First-principles data

Calculations on Fr3KBrCl3 (space group Amm2) with r2SCAN yield a cell volume V of 694.4 Å³ and a number of formula units Z of 2.
With r2SCAN, we obtain for Ba2AuSi (barium gold silicide) (space group R3m) a cell volume V (hexagonal axes) of 475.5 Å³, a number of formula units Z of 3 and a volume per atom of 39.63 Å³.
Calculations on gold oxychloride (space group R-3) with HSE06+D3 yield a cell volume V (hexagonal axes, 54 atoms) of 1014 Å³.
Calculations on C49 zirconium disilicide with vdW-DF2 yield a cell volume V (12 atoms) of 217.0 Å³ and a volume per atom of 18.08 Å³.
Calculations on Sn24Ge7VTe32 (space group R3m) with r2SCAN+rVV10 yield a cell volume V (hexagonal axes, 192 atoms) of 5954 Å³.
With SevenNet-0+D3(BJ) (machine-learned potential), we obtain for Ga8P5As3 (space group Pm) a cell volume V of 337.7 Å³ and a number of formula units Z of 1.
Calculations on TiNbO4 (titanium niobium oxide) (space group I-4m2) with PBEsol yield a cell volume V of 145.5 Å³, a number of formula units Z of 2 and a volume per atom of 12.13 Å³.
With PBE+D3, we obtain for Ba3InS4Cl (space group I4/mcm) a cell volume V (36 atoms) of 992.9 Å³ and a volume per atom of 27.58 Å³.
Calculations on W2MoSi2 (tungsten molybdenum silicide) (space group P4/mbm) with BEEF-vdW yield a cell volume V (Z = 2) of 145.4 Å³ and a volume per atom of 14.54 Å³.
Calculations on La4C4SO3 (space group Cm) with LDA yield a cell volume V of 427.0 Å³ and a number of formula units Z of 2.
Calculations on HgZn3SSe3 (space group Cm) with r2SCAN yield a cell volume V of 374.7 Å³ and a number of atoms in the cell of 16.
Calculations on intermetallic NiAl5 (space group I4/mcm) with PBEsol yield a cell volume V of 371.2 Å³, a number of atoms in the cell of 24 and a volume per atom of 15.47 Å³.